Computed values

Crystal & Space group & Case & Theory & Remark & Result \\
\hline
PaPu6O12 & R-3 & - & r2SCAN & - & states at Fermi level with spin-orbit coupling 0.72 per eV per atom \\
Y3Pt7Si4 & C2/m & - & r2SCAN & - & volume 17.0 Å³ per atom \\
C$_{12}$H$_{20}$CoN$_2$O$_{12}$ & #2 & - & r2SCAN+U+rVV10 & - & electrons per atom (filled shells, N 2p) 2.4; band centre from the valence band top (filled shells, N 2p) -7.22 eV; electrons per atom (filled shells, H 1s) 0.5; band centre from the valence band top (filled shells, H 1s) -7.01 eV; electrons per atom (filled shells, Co 3d) 7.2; band centre from the valence band top (filled shells, Co 3d) -2.03 eV \\
Ag1 O4 Se1 & No. 62 & - & r2SCAN & - & nearest neighbours (Se–O) 1.62 Å; nearest neighbours (Ag–O) 2.12 Å \\
Li$_2$CdSiO$_4$ & #62 & - & r2SCAN & - & mean on site force constant (Li) 82 N/m; mean on site force constant (Cd) 158 N/m; mean on site force constant (Si) 715 N/m; mean on site force constant (O) 276 N/m \\
(101) SrBr$_2$·H$_2$O surface & #62 & terminated by H over Br, O and H, from the bulk band edges & HSE06 & - & surface electron affinity 1.05 eV \\
zinc platinum antimonide ZnPtSb & #216 & - & PBEsol & - & lowest optical phonon at the zone centre (negative if imaginary) 133.3 cm⁻¹; electron-phonon coupling constant λ 0.460; electrons' mean free path at 300 K 10.10 nm \\
cesium strontium plutonium oxide Cs$_3$SrPu$_2$O$_9$ & #8 & - & r2SCAN+U & - & other spins edge below the valence band top 0.58 eV; other spins edge above the conduction band bottom 0.02 eV \\
cesium chromium fluoride CsCr$_3$F$_9$ & #191 & - & r2SCAN+U & - & reflectance (450 nm) 4 %; reflectance (550 nm) 16 %; reflectance (633 nm) 30 %; reflectance (650 nm) 30 % \\
magnesium arsenide MgAs$_2$ & #98 & - & PBEsol & doubtful & static permittivity 16.2 \\
ZnPSeS2 & C2/m & electrons & HSE06+SOC & - & highest power factor over relaxation time (300 K) 12 ×10¹⁰ W/(m K² s); highest power factor over relaxation time (600 K) 37 ×10¹⁰ W/(m K² s); highest power factor over relaxation time (900 K) 64 ×10¹⁰ W/(m K² s) \\
barium zinc nickel fluoride BaZnNiF$_7$ & #14 & - & r2SCAN+U & - & volume 12.7 Å³ per atom \\
glassy 77.3SnO$_2$-12.9In$_2$O$_3$-9.8Ga$_2$O$_3$ (mol%) & - & - & r2SCAN+rVV10 & a learned potential made the glass & density 6.571 g/cm³; Young's modulus 126.758 GPa; mean coordination of the cations 5.791; mean bond length 2.069 Å; formation energy -1.792 eV/atom \\
C6H15NO8 & P21 & - & r2SCAN & - & powder d 0.34 pm/V; largest d with pump and harmonic polarised alike 0.55 pm/V; Miller ratio 0.125 pm/V \\
TaAs$_2$ (20-1)/FeF$_2$ (110) interface & - & - & r2SCAN+rVV10 with HSE06 band edges & this method failed a lab check: a barrier's change between two metals on one substrate & electron barrier 2.25 eV; hole barrier 1.46 eV \\
Pnma NdScO3(100) on Fd-3m Si(110) & - & - & r2SCAN+rVV10 & - & work of separation 1.98 J/m²; shortest distance across 1.71 Å; interface dipole -1.69 eV \\